Q: What does r2SCAN+rVV10 give for C₁₅H₆F₄Hg₂N₂O (P2₁, monoclinic)?
A: The average volume per atom is 12 Å^3/atom.